First-principles data

formula; symmetry; case; method; Seebeck coefficient with 10¹⁹ holes per cm³ at 600 K by AMSET [μV/K]; peak power factor with holes at 600 K by AMSET [μW/(cm K²)]; peak power factor with holes at 600 K by AMSET along the best axis [μW/(cm K²)]; ratio of the best axis's peak power factor with holes at 600 K by AMSET to the worst axis's at that doping; peak figure of merit with holes at 600 K for an assumed lattice
rhombohedral ScInS2; R-3m, #166; temperature: 600, bands: hse06, carriers: holes, doping: 19; AMSET without the carriers' screening of phonons (r²SCAN's bands fitted to HSE06's, with spin-orbit coupling); 271; 3.7; 7.3; 4.0; 0.18